Calculated properties

| Formula | Space group | Functional | Result |
|---|---|---|---|
| Ag2W3Mo3O16 | C2 | DFT-PBEsol | unit cell volume 552.7 Å³; number of formula units Z 2; volume per atom 11.52 Å³ |
| CaCoIr2Ga4 | R-3m | DFT-r2SCAN | cell volume (hexagonal axes, Z = 3) 396.0 Å³ |
| NiCu | I4_1/amd | EAM (force field) | unit cell volume (8 atoms) 90.71 Å³ |
| Cd2Zn5FeSnS9 | Cm | DFT-r2SCAN | unit cell volume (Z = 2) 771.8 Å³ |
| Rb2Mg(H2P2O7)2·2H2O | P-1 | r²SCAN+rVV10 | unit cell volume (31 atoms) 355.9 Å³ |
| MgLu2SiSe6 | R-3 | SevenNet-l3i5 (machine-learned potential) | unit cell volume (hexagonal axes, Z = 3) 728.4 Å³ |
| LuNiPb | P6_3mc | PET-OMat-S (machine-learned potential) | unit cell volume (6 atoms) 125.4 Å³ |
| calcium zirconate (CaZrO3) | I4/mcm | DFT (LDA) | unit-cell volume (20 atoms) 253.9 Å³; volume per atom 12.70 Å³ |
| SrMgYTaO6 | F-43m | DFT-PBEsol | cell volume V 485.0 Å³; number of formula units Z 4 |
| TiPd8Zn7 | P4/mmm | DFT-r2SCAN | volume of the conventional unit cell 225.8 Å³; number of formula units Z 1 |
| fluorite neptunium dioxide | - | DFT-HSE06 | unit-cell volume 158.4 Å³; number of atoms in the cell 12 |
| Sr2ZrRuO6 | I4/m | DFT-PBEsol | unit cell volume (Z = 2) 255.8 Å³; volume per atom 12.79 Å³ |